DFT results

At the PET-OMAD-S (machine-learned potential) level, Ga4Al2As3Sb3 in P3m1 shows a unit cell volume (12 atoms) of 308.5 Å³.
According to MACE-MPA-0 (machine-learned potential), rhombohedral InGa₂BP₄ in R3m has a cell volume (hexagonal axes, Z = 3) of 476.3 Å³.